compound  method  remark  result
Ti2CCl2/ML HfS2  r2SCAN+rVV10  -  work per unit area to rigidly separate the interface 0.240 J/m2; vertical separation d_z at the interface 3.313 Å; work function Φ of the contact 4.638 eV; vacuum level (VL) shift due to the added sheet 0.502 eV
AuAl2(111)/ML MoS2  r2SCAN+rVV10  -  work per unit area to rigidly separate the interface 0.724 J/m2; vertical separation d_z at the interface 2.38 Å; work function Φ of the contact 4.445 eV
monolayer WS2 on TiN(110)  r2SCAN+rVV10  -  work per unit area to rigidly separate the interface 1.11 J/m2; vertical separation d_z at the interface 2.55 Å; work function Φ of the contact 3.07 eV; vacuum level (VL) shift due to the added sheet 1.09 eV
monolayer α-In2Se3 (tetrahedral In down) on ZrTe2  r2SCAN+rVV10  -  work per unit area to rigidly separate the interface 0.274 J/m2; vertical separation d_z at the interface 3.251 Å; work function Φ of the contact 5.036 eV; vacuum level (VL) shift due to the added sheet 1.332 eV
monolayer WSSe (S side down) on Nb2CS2  r2SCAN+rVV10  -  work per unit area to rigidly separate the interface 0.360 J/m2; vertical separation d_z at the interface 3.136 Å; work function Φ of the contact 5.783 eV; vacuum level (VL) shift due to the added sheet -0.966 eV
Ni(111)/ML SnS2  r2SCAN+rVV10  the sheet didn't stay whole  work per unit area to rigidly separate the interface 3.010 J/m2; vertical separation d_z at the interface 1.731 Å; work function Φ of the contact 5.005 eV; vacuum level (VL) shift due to the added sheet 0.216 eV
IrO2(110)/ML antimonene  r2SCAN+rVV10  the sheet didn't stay whole  work per unit area to rigidly separate the interface 2.45 J/m2; vertical separation d_z at the interface 1.49 Å; work function Φ of the contact 5.98 eV; vacuum level (VL) shift due to the added sheet -1.75 eV
monolayer TiS3 on Mo(110)  r2SCAN+rVV10  the sheet didn't stay whole  work per unit area to rigidly separate the interface 5.87 J/m2; vertical separation d_z at the interface 1.79 Å; work function Φ of the contact 4.72 eV; vacuum level (VL) shift due to the added sheet 0.103 eV
Cu(110)/ML phosphorene  r2SCAN+rVV10  the sheet didn't stay whole  work per unit area to rigidly separate the interface 1.842 J/m2; vertical separation d_z at the interface 1.97 Å; work function Φ of the contact 4.464 eV; vacuum level (VL) shift due to the added sheet 0.063 eV
monolayer WS2 on RuO2(110)  r2SCAN+rVV10  -  work per unit area to rigidly separate the interface 0.429 J/m2; vertical separation d_z at the interface 2.37 Å; work function Φ of the contact 5.51 eV; vacuum level (VL) shift due to the added sheet -0.186 eV
NbSe2/ML MoTe2  r2SCAN+rVV10  -  work per unit area to rigidly separate the interface 0.363 J/m2; vertical separation d_z at the interface 3.39 Å; work function Φ of the contact 5.80 eV; vacuum level (VL) shift due to the added sheet -0.725 eV
Mo(110)/ML WSi2N4  r2SCAN+rVV10  -  work per unit area to rigidly separate the interface 0.850 J/m2; vertical separation d_z at the interface 2.40 Å; work function Φ of the contact 4.85 eV; vacuum level (VL) shift due to the added sheet -1.69 eV
Ti3C2Cl2/ML MoSe2  r2SCAN+rVV10  -  work per unit area to rigidly separate the interface 0.271 J/m2; vertical separation d_z at the interface 3.447 Å; work function Φ of the contact 4.531 eV; vacuum level (VL) shift due to the added sheet 0.100 eV
Pd(100)/ML HfSe2  r2SCAN+rVV10  -  work per unit area to rigidly separate the interface 1.318 J/m2; vertical separation d_z at the interface 2.208 Å; work function Φ of the contact 5.192 eV; vacuum level (VL) shift due to the added sheet -0.170 eV
Ta(100)/ML phosphorene  r2SCAN+rVV10  the sheet didn't stay whole  work per unit area to rigidly separate the interface 5.546 J/m2; vertical separation d_z at the interface 1.805 Å; work function Φ of the contact 3.950 eV; vacuum level (VL) shift due to the added sheet 0.582 eV
Mg(0001)/ML MoS2  r2SCAN+rVV10  -  work per unit area to rigidly separate the interface 0.646 J/m2; vertical separation d_z at the interface 2.65 Å; work function Φ of the contact 3.95 eV; vacuum level (VL) shift due to the added sheet 0.702 eV
monolayer MoSe2 on VN(100)  r2SCAN+rVV10  -  work per unit area to rigidly separate the interface 0.650 J/m2; vertical separation d_z at the interface 2.91 Å; work function Φ of the contact 3.79 eV; vacuum level (VL) shift due to the added sheet 0.392 eV
monolayer Bi2Te3 on VTe2  r2SCAN+rVV10  -  work per unit area to rigidly separate the interface 0.264 J/m2; vertical separation d_z at the interface 3.611 Å; work function Φ of the contact 4.824 eV
monolayer MoSi2N4 on In(001)  r2SCAN+rVV10  -  work per unit area to rigidly separate the interface 0.294 J/m2; vertical separation d_z at the interface 3.54 Å; work function Φ of the contact 4.05 eV; vacuum level (VL) shift due to the added sheet -0.290 eV
1T-TaSe2/ML SnS2  r2SCAN+rVV10  -  work per unit area to rigidly separate the interface 0.237 J/m2; vertical separation d_z at the interface 3.398 Å; work function Φ of the contact 4.818 eV
TaS2/ML SnS  r2SCAN+rVV10  -  work per unit area to rigidly separate the interface 0.443 J/m2; vertical separation d_z at the interface 2.93 Å; work function Φ of the contact 6.11 eV; vacuum level (VL) shift due to the added sheet -1.13 eV
monolayer PtSe2 on NiSi2(110)  r2SCAN+rVV10  -  work per unit area to rigidly separate the interface 0.507 J/m2; vertical separation d_z at the interface 2.87 Å; work function Φ of the contact 4.80 eV; vacuum level (VL) shift due to the added sheet 0.0901 eV
Ag(100)/ML WSSe (S side down)  r2SCAN+rVV10  -  work per unit area to rigidly separate the interface 0.701 J/m2; vertical separation d_z at the interface 2.65 Å; work function Φ of the contact 4.356 eV